B2NP in P-4m2 by GGA-PBEsol → directionally averaged hole effective mass (harmonic mean) 0.299 mₑ, arithmetic mean of the Voigt and Reuss shear moduli 211.0 GPa, VRH-averaged elastic modulus E 488.1 GPa, C11 522.1 GPa, C12 54.90 GPa